DFT results

When Au₄Ag₃Sn₂ in C2/m is calculated with GGA-PBEsol, the lowest zone-centre optic mode frequency (negative when imaginary) is 40.19 1/cm.